First-principles data

BaAuO4 [P-1, no. 2], using the BaCuO4 cell parameters; HSE; lowest optical phonon frequency at Γ (imaginary shown as negative): 72.59 cm⁻¹
Pd7Bi [Fm-3m, no. 225]; r²SCAN; volume-normalized absorption cross section of a small nanosphere in water (400–700 nm): 14 μm²/μm³; volume-normalized absorption cross section of a small nanosphere in water (700–1350 nm): 3.5 μm²/μm³
wolframite-type GaTaO4 [P2/c, no. 13]; r²SCAN; α_V/3 at 300 K: 5.0 10⁻⁶/K; average linear CTE (300–1000 K): 6.4 10⁻⁶/K; full-QHA average linear expansion coefficient α at 300 K: 5.1 10⁻⁶/K; average Gruneisen parameter at 300 K: 1.13; thermal pressure coefficient at 300 K: 3.3 MPa/K; ΔV_ZP/V_static: 0.64 % of volume
NiSeO4 [Cmcm]; PBEsol+U (remark: not the ground state); magnetization M: 0.33 μB per atom